r2SCANh gives Ag2MnSnS4 [No. 121] a net moment per formula unit of 0.00 μB.

r²SCAN predicts that CoAl3O6 [No. 146] has a net moment per formula unit of 0.00 μB.

PBE+U gives RbB2VO6 [Pmn21] a net moment per formula unit of 0.00 μB.

r2SCAN+U gives ZnPtV2O8 [No. 58] a net moment per formula unit of 0.00 μB.

r²SCAN gives CuInF5 [No. 15] a net moment per formula unit of 0.00 μB.

r²SCAN gives TiMnCoGa [No. 216] (remark: doubtful) a net moment per formula unit of 4.32 μB.

GGA-PBEsol gives MgRhGe [No. 129] a net moment per formula unit of 0.00 μB.

r2SCAN+U predicts that Mn8Al4B8PoO24S [No. 111] has a net moment per formula unit of 0.00 μB.

GGA-PBEsol predicts that SnMn2SeS2 [No. 12] (remark: not the ground state) has a net moment per formula unit of 4.83 μB.

r²SCAN gives ZnAl3ZrN5 [R3m] a net moment per formula unit of 0.00 μB.

r²SCAN gives Mn7Fe [No. 225] a net moment per formula unit of 10.95 μB.

r2SCAN+rVV10 predicts that O1-LiTiS2 (remark: the magnetic order is undecided) has a net moment per formula unit of 0.83 μB.

r2SCAN+U predicts that Al3TaMo4O20 [No. 2] has a net moment per formula unit of 0.00 μB.

HSE predicts that Ba3FeSb2O6 [No. 164] (remark: another spin order may be lower) has a net moment per formula unit of 3.51 μB.

r²SCAN predicts that AcMnAs2 [No. 129] has a net moment per formula unit of 0.00 μB.

r²SCAN predicts that CuGaAl2O5 [No. 47] has a net moment per formula unit of 0.00 μB.

r2SCAN+U+rVV10 predicts that CrMoBr6 [P42/m] has a net moment per formula unit of 0.00 μB.

r2SCAN+U predicts that V7O8 [No. 12] has a net moment per formula unit of 0.00 μB.

r2SCAN+rVV10 gives NaZnSb [No. 129] a net moment per formula unit of 0.00 μB.

WC gives WMn2Ga [No. 225] a net moment per formula unit of 0.96 μB.

r²SCAN predicts that LaPt2Sn2 [No. 194] has a net moment per formula unit of 0.00 μB.

r²SCAN predicts that Na2ZrNbSi2O8(PO4) [No. 9] has a net moment per formula unit of 0.00 μB.

r²SCAN gives Cs2SeO4 [No. 62] a net moment per formula unit of 0.00 μB.

optB86b-vdW predicts that α-GeSe has a net moment per formula unit of 0.00 μB.